Compound; Functional; Remark; Result
R-3 CrBr3(0001) on Fd-3m Si(110); r2SCAN+rVV10; -; "work of separation 0.22 J m-2; shortest interfacial contact distance 3.31 Å; interface dipole barrier 0.11 eV"
RhTe (10-10)/rhombohedral BaTiO3 (11-20) interface; r2SCAN+rVV10; this method failed a lab check: work of separation; work of separation 0.548 J m-2
Ag(111) on MoC(10−10) (tungsten carbide structure); r2SCAN+rVV10; -; "work of separation 2.34 J m-2; W_adh (upper limit 2 × metal surface energy) 2.34 J m-2; contact angle 27 °; separation between the metal and substrate slabs 2.03 Å"
PtCoO2 (0001)/orthorhombic BaTiO3 (100) interface, coincidence cell 2; r2SCAN+rVV10; this method failed a lab check: work of separation; work of separation 2.89 J m-2
HfSiO4 (101)/InGaSb2 (100) [zincblende (110)] interface; r2SCAN+rVV10; -; "work of separation 0.55 J m-2; shortest interfacial contact distance 2.32 Å; interface dipole barrier -0.47 eV"
ZrTe2 homobilayer; r2SCAN+rVV10; this method failed a lab check: work of separation; work of separation 0.328 J m-2
NbB (010)/TaB (010) interface, coincidence cell 2; r2SCAN+rVV10; -; "work of separation 8.25 J m-2; shortest interfacial contact distance 2.56 Å; Φ(NbB) − Φ(TaB) -0.268 eV"
GaAs (110)/SiC2N4 (110) interface; r2SCAN+rVV10; -; "work of separation 0.238 J m-2; shortest interfacial contact distance 2.54 Å; interface dipole barrier 0.680 eV"
LaMg (100)/SiS2 (010) interface; r2SCAN+rVV10; this method failed a lab check: work of separation; work of separation 3.46 J m-2
cubic LaAlO3 (110)/GaP (110) interface; r2SCAN+rVV10; -; "work of separation 1.62 J m-2; shortest interfacial contact distance 1.96 Å; interface dipole barrier -1.86 eV"
InGaAs2 (001) [zincblende (100)]/NdSe2 (100) interface; r2SCAN+rVV10; -; "work of separation 0.93 J m-2; shortest interfacial contact distance 2.74 Å; interface dipole barrier 0.07 eV"
Fm-3m Pt(100) on Pm-3m SrZrO3(100); r2SCAN+rVV10; this method failed a lab check: work of separation; work of separation 1.80 J m-2
BaZnF4 (010)/PbSe (100) interface; r2SCAN+rVV10; -; "work of separation 0.506 J m-2; shortest interfacial contact distance 2.54 Å; interface dipole barrier -0.411 eV"
Ti2GaN (0001)/AlN (11-20) interface, coincidence cell 4; r2SCAN+rVV10; this method failed a lab check: work of separation; work of separation 2.95 J m-2
orthorhombic SrZrO3 (001)/LaYO3 (100) interface; r2SCAN+rVV10; -; "work of separation 2.71 J m-2; shortest interfacial contact distance 2.09 Å; interface dipole barrier 0.00538 eV"
I4/mmm TiAl3(112) on P63mc MoN(11-20); r2SCAN+rVV10; -; "work of separation 3.64 J m-2; shortest interfacial contact distance 2.05 Å; Φ(TiAl3) − Φ(MoN) 0.105 eV"
TiAl (101) on top of Al-terminated Ti3AlC2 (0001); r2SCAN+rVV10; -; "work of separation 3.11 J m-2; W_adh (upper limit 2 × metal surface energy) 3.11 J m-2; contact angle 59 °; separation between the metal and substrate slabs 2.35 Å"
Ta2N (10-10)/SrCaGe (001) interface; r2SCAN+rVV10; this method failed a lab check: work of separation; work of separation 1.96 J m-2
Fm-3m BaS(100) on P-3m1 CaMg2Sb2(10-11), fit 2; r2SCAN+rVV10; -; "work of separation 0.675 J m-2; shortest interfacial contact distance 2.49 Å; interface dipole barrier -1.11 eV"
LaMg2 (111)/BaNiO3 (10-10) interface; r2SCAN+rVV10; this method failed a lab check: work of separation; work of separation 3.00 J m-2
Ag (111) on top of Ta2Si (112); r2SCAN+rVV10; -; "work of separation 2.47 J m-2; W_adh (upper limit 2 × metal surface energy) 2.47 J m-2; contact angle 4 °; separation between the metal and substrate slabs 2.19 Å"
I4/mmm In(001) on I4/mmm NbGa3(001), fit 4; r2SCAN+rVV10; -; "work of separation 1.74 J m-2; shortest interfacial contact distance 2.78 Å; Φ(In) − Φ(NbGa3) -0.294 eV"
P4/mmm FePt(001) on F-43m CdSe(100); r2SCAN+rVV10; this method failed a lab check: work of separation; work of separation 2.31 J m-2
BaMg2As2 (0001)/La2Hf2O7 (110) interface; r2SCAN+rVV10; -; "work of separation 0.881 J m-2; shortest interfacial contact distance 1.98 Å; interface dipole barrier 0.781 eV"
Gd3BiO3 (100)/GaAs (110) interface; r2SCAN+rVV10; -; "work of separation 1.20 J m-2; shortest interfacial contact distance 1.98 Å; interface dipole barrier -1.27 eV"
NiB (010)/monoclinic Al2O3 (100) interface; r2SCAN+rVV10; this method failed a lab check: work of separation; work of separation 0.873 J m-2
PrCd (100)/NbFeSb (100) interface; r2SCAN+rVV10; this method failed a lab check: work of separation; work of separation 2.72 J m-2
P4/nmm BaHfN2(001) on I4/mmm Ba2ZnN2(001); r2SCAN+rVV10; -; "work of separation 1.57 J m-2; shortest interfacial contact distance 2.65 Å; interface dipole barrier 0.246 eV"
Pnma LaLuO3(100) on F-43m InP(110); r2SCAN+rVV10; -; "work of separation 1.37 J m-2; shortest interfacial contact distance 2.13 Å; interface dipole barrier -1.17 eV"
I-42d CuPN2(110) on Cmcm InVO4(001); r2SCAN+rVV10; -; "work of separation 1.56 J m-2; shortest interfacial contact distance 1.55 Å; interface dipole barrier 0.54 eV"
CaF2 (111)/TmOI (001) interface; r2SCAN+rVV10; -; "work of separation 0.197 J m-2; shortest interfacial contact distance 3.30 Å; interface dipole barrier -0.108 eV"
Pm-3m TmMg(111) on P-3m1 Sc2C(0001); r2SCAN+rVV10; -; "work of separation 2.02 J m-2; shortest interfacial contact distance 3.16 Å; Φ(TmMg) − Φ(Sc2C) -0.44 eV"